{"compound": "cubic Sc3In", "method": "vdW-DF-C09", "DOS near EF (about ±0.2 eV) [states/eV per atom]": 1.763, "average Fermi velocity [10⁵ m/s]": 1.809}